Hf2ZrN4 (space group C2/m) was studied in RPA@r2SCAN, where its mixing enthalpy with respect to C2/m Hf₃N₄ and C2/m Zr₃N₄ equals 2.515 meV atom⁻¹.